Calculated properties

crystal & space group & theory & remark & result \\
\hline
Y$_{2}$Co$_{2}$IrRh & No. 12 & PBEsol+SOC & not the ground state & M$_{tot}$ per f.u. 1.29 μB \\
UTc$_{2}$B$_{6}$ & No. 166 & r²SCAN & the magnetic order is undecided & magnetic moment 0.00 μB per formula unit \\
GaOCl & No. 63 & r2SCAN+rVV10 & - & net magnetic moment 0.00 μB per formula unit \\
Ga(BH$_{4}$)Cl$_{2}$ & No. 11 & PBE+D3 & - & net magnetic moment 0.00 μB/formula unit \\
W2O3(BO3)2 & Pc & r²SCAN & - & net magnetisation 0.00 μB per formula unit \\
ZnAlCrO$_{4}$ & No. 91 & r²SCAN & - & net moment 0.00 μB/formula unit \\
Ca16Cr15TaO48 & P-1 & r2SCAN+U & - & total magnetic moment per formula unit 3.00 μB \\
La8Ga7MoO24 & P-1 & HSE06 & - & magnetic moment 3.00 μB per formula unit \\
Ba$_{3}$TeO$_{4}$Br$_{2}$ & No. 38 & r²SCAN & - & total magnetic moment 0.00 μB per formula unit \\
La2MgS4 & I-42d & r2SCAN+rVV10 & - & magnetic moment 0.00 μB per formula unit \\
FeAl & Pm-3m & PBE & other calculations of this phase find no net moment & total spin moment 0.72 μB per formula unit \\
CsRbSnF$_{4}$ & No. 62 & r2SCAN+rVV10 & - & magnetic moment per formula unit 0.00 μB \\
K3InP2 & Ibam & r2SCAN+rVV10 & - & total spin moment per formula unit 0.00 μB \\
La$_{2}$IrTe & No. 166 & r2SCAN+rVV10 & - & magnetic moment 0.00 μB per formula unit \\
melilite-type Sr$_{2}$MgSi$_{2}$O$_{7}$ & - & r²SCAN & - & net moment 0.00 μB/formula unit \\
CaNb$_{2}$O$_{4}$ & No. 62 & r²SCAN & - & total magnetic moment per formula unit 0.00 μB \\
BONH$_{2}$ & No. 33 & r²SCAN & - & total magnetic moment per formula unit 0.00 μB \\
ScZr$_{7}$Al$_{6}$ & No. 187 & r²SCAN & - & net magnetic moment 0.00 μB per formula unit \\
YFe$_{2}$Al$_{2}$ & No. 139 & PBEsol+SOC & other calculations of this phase find no net moment & M$_{tot}$ per f.u. 2.50 μB \\
LiSr$_{4}$AgAs$_{2}$Te$_{2}$ & No. 59 & r2SCAN+rVV10 & - & net magnetisation 0.00 μB per formula unit \\
Ba3Zn2NiO6 & C2 & LDA & another spin order may be lower & net magnetic moment 2.00 μB/formula unit \\
V$_{3}$Re$_{3}$BeSi$_{2}$ & No. 189 & r²SCAN & - & net magnetic moment 0.00 μB per formula unit \\
Mn6FePd & Pm-3 & PBEsol & not the ground state & magnetic moment per formula unit 4.77 μB \\
KAg3O4 & Pm-3n & r²SCAN & - & net moment per formula unit 0.00 μB \\